DFT results

## Ag3Pd (Pm-3m)
DFT (PBEsol) results
unit cell volume (Z = 1): 64.21 Å³
volume per atom: 16.05 Å³

## SnCaCu2SSe3 (Cm)
hybrid DFT (HSE06) results
unit cell volume (Z = 2): 402.6 Å³
volume per atom: 25.16 Å³

## AlTlTeO6 (P312)
hybrid DFT (HSE06) results
unit cell volume (9 atoms): 103.8 Å³

## Na6ZnGa2 (C2/m)
DFT (PBEsol) results
unit cell volume (18 atoms): 466.0 Å³